First-principles data

Crystal	Symmetry	Theory	Thermal pressure at 300 K (a) [MPa/K]	Thermal pressure at 300 K (b) [MPa/K]	Thermal pressure at 300 K (c) [MPa/K]
FeCo3	P4/mmm	r2SCAN meta-GGA	5.0	5.0	4.7
cadmium silicon phosphide chalcopyrite	-	r2SCAN meta-GGA	1.4	1.4	0.98
α-bismuth tantalate	-	r2SCAN meta-GGA	1.3	0.92	0.96
rhombohedral Al₂C₃Ti₅	R3̄m	r2SCAN meta-GGA	3.2	3.2	2.7
D022 titanium trialuminide	-	r2SCAN meta-GGA	3.5	3.5	3.5
tetragonal Al₂MnTe₄	I4̄2m	r2SCAN+rVV10	0.80	0.80	0.72
Ruddlesden-Popper Sr2TiO4	I4/mmm	r2SCAN meta-GGA	4.5	4.5	4.5
BaMgGe	P4/nmm	r2SCAN meta-GGA	1.9	1.9	1.5